Computed values

At the PET-OMAD-S (machine-learned potential) level, the Zr-Pd-Cu-In compound ZrPdCuIn [F-43m, No. 216] shows a unit cell volume (Z = 4) of 268.5 Å³.

According to r²SCAN+rVV10, CsPrCdTe3 (cesium praseodymium cadmium telluride) [Cmcm, No. 63] has a unit cell volume of 929.3 Å³ and a number of formula units Z of 4.

At the PET-OMat-S (machine-learned potential) level, the W-Cu compound WCu [P-1, No. 2] shows a unit cell volume (4 atoms) of 56.83 Å³.

According to SevenNet-0 (machine-learned potential), Sc2AlN3 (scandium aluminum nitride) [P-3m1, No. 164] has a unit cell volume (6 atoms) of 62.79 Å³.